Calculated properties

compound	space group	system	functional	remark	formation energy E$_f$ [eV]
LiSr3AlSb2Se2	R3m	neutral Se vacancy, Se-rich	r2SCAN+rVV10	-	5.19
CdIn$_4$As$_4$Te	I-4	neutral V$_{\mathrm{Cd}}$ defect, Cd-rich regime	r2SCAN+rVV10	-	2.65
ordered Hf$_{0.6}$Zr$_{0.4}$S$_{1.2}$Se$_{0.8}$	P3m1	neutral V$_{\mathrm{S}}$ defect (site 2 of 6), supercell size: 45 atoms, reference: pure elements	rVV10	-	3.67
ordered Mg$_{0.25}$Zn$_{0.75}$S$_{0.75}$Te$_{0.25}$	P3m1	neutral V$_{\mathrm{Te}}$ defect (next to 4 Zn), supercell size: 48 atoms, reference: pure elements	HSE06	doubtful: it includes the strain energy of another functional's geometry	2.16
ordered CdS$_{0.25}$Se$_{0.75}$	Pm	neutral Cd$_{\mathrm{i}}$ defect, supercell size: 32 atoms, reference: pure elements	BLYP	doubtful: it includes the strain energy of another functional's geometry	2.46
CdZn$_6$Se$_7$	R3m	neutral Cd$_{\mathrm{Zn}}$ defect (site 3 of 6), supercell size: 42 atoms, reference: pure elements	PET-MAD-S 1.6+D3(BJ) (machine-learned potential)	-	0.30
TiCoPtAl	I-4m2	neutral V$_{\mathrm{Pt}}$ defect, supercell size: 32 atoms, reference: pure elements	HSE06	doubtful: it includes the strain energy of another functional's geometry	3.86
CsVN2	Fd-3m	neutral Cs interstitial, 32-atom cell, from the pure elements	mBEEF	doubtful: it includes the strain energy of another functional's geometry	6.35
Sn3GeS3Se5	P3m1	neutral Se vacancy (site 3 of 5), 48-atom cell, from the pure elements	LDA	doubtful: it includes the strain energy of another functional's geometry	1.39
Ba$_2$CuPoO$_6$	Fm-3m	neutral V$_{\mathrm{Po}}$ defect, supercell size: 40 atoms, reference: pure elements	WC	doubtful	6.43
CoAgCu$_6$	P4/mmm	neutral V$_{\mathrm{Co}}$ defect, supercell size: 32 atoms, reference: pure elements	PBEsol	-	0.70
ZrTi$_2$O$_6$	C2	neutral Zr$_{\mathrm{Ti}}$ defect, supercell size: 36 atoms, reference: pure elements	PBEsol	-	-0.35
MgLa$_2$Ni$_3$Sb$_4$	P-4m2	neutral Mg$_{\mathrm{Sb}}$ defect (site 3 of 3), supercell size: 30 atoms, reference: pure elements	r2SCAN	-	2.30
Tl$_2$HgSiTe$_4$	I-42m	neutral V$_{\mathrm{Hg}}$ defect, supercell size: 32 atoms, reference: pure elements	r2SCAN	-	1.76
CaAl$_2$As$_2$	R-3m	neutral As$_{\mathrm{Al}}$ defect, supercell size: 65 atoms, reference: pure elements	MACE-MPA-0 (machine-learned potential)	-	1.09
In$_4$Al$_3$P$_4$As$_3$	P1	neutral P$_{\mathrm{In}}$ defect (site 4 of 4), supercell size: 28 atoms, reference: pure elements	SCAN	doubtful: it includes the strain energy of another functional's geometry	2.63
Li$_3$LuBr$_6$	C2	neutral V$_{\mathrm{Lu}}$ defect, supercell size: 50 atoms, reference: pure elements	r2SCAN	-	11.20
SrCa3Au4	P4/mmm	neutral Ca interstitial, 32-atom cell, from the pure elements	rMS-RPBEl	doubtful: it includes the strain energy of another functional's geometry	3.23
K$_2$Li$_2$PbO$_4$	C2/m	neutral V$_{\mathrm{Li}}$ defect, supercell size: 27 atoms, reference: pure elements	r2SCAN+rVV10	-	4.37
Zr$_4$CoPd	P4/mcc	neutral V$_{\mathrm{Pd}}$ defect, supercell size: 24 atoms, reference: pure elements	PBEsol	-	2.54
YWB$_4$	Pbam	neutral V$_{\mathrm{W}}$ defect, W-rich regime	r2SCAN	-	3.42
trigonal GST124	-	neutral V$_{\mathrm{Ge}}$ defect, Ge-rich regime	r2SCAN+rVV10	-	-0.09
Cd$_2$OS	Cm	neutral V$_{\mathrm{S}}$ defect (site 1 of 2), supercell size: 32 atoms, reference: pure elements	HSE06	-	2.39
Sr$_2$Rh$_5$Zn$_5$	Pmmm	neutral V$_{\mathrm{Sr}}$ defect (next to 12 Rh and 6 Zn), supercell size: 24 atoms, reference: pure elements	PBEsol	-	3.73
La4Mg7Ge6	C2/m	neutral Mg vacancy, site 2a at 0 0 0, Mg-rich	r2SCAN	-	0.44
Ba$_3$Ga$_4$O$_9$	P-1	neutral V$_{\mathrm{O}}$ defect, O-rich regime	r2SCAN	-	4.25
Ag12CuIn3	P4/mmm	neutral Ag vacancy (site 1 of 5), 32-atom cell, from the pure elements	r2SCAN	-	0.63
Ru$_2$CuO$_6$	P4$_2$/mnm	neutral V$_{\mathrm{Cu}}$ defect, supercell size: 36 atoms, reference: pure elements	r2SCAN	-	2.38
Y$_2$WO$_6$ (yttrium oxytungstate)	P2$_1$2$_1$2$_1$	neutral V$_{\mathrm{Y}}$ defect, 4a site (0.09, 0.1, 0.83), Y-rich conditions	r2SCAN	-	12.68
ordered Ta$_{0.0625}$Nb$_{0.9375}$	Cmmm	neutral V$_{\mathrm{Nb}}$ defect, Wyckoff position 2c at (0.5, 0, 0.5), Nb-rich limit	r2SCAN	-	2.74
β-ditantalum nitride	-	neutral V$_{\mathrm{N}}$ defect, under N-rich growth conditions, lattice site 2d (1/3, 2/3, 0.5)	r2SCAN	-	3.43
Y$_2$AuIn$_8$	P4/mmm	neutral V$_{\mathrm{In}}$ defect (site 1 of 3), supercell size: 33 atoms, reference: pure elements	r2SCAN	doubtful	0.83